Simulation summary

Formula & Symmetry & System & Method & RPBE energy relative to the mixture of competing phases [meV atom⁻¹] \\
\hline
MoRe$_2$Os$_5$C$_2$ & P$\bar{6}$m2, hexagonal & compare: mixture & RPBE against the same mixture relaxed again & 75 \\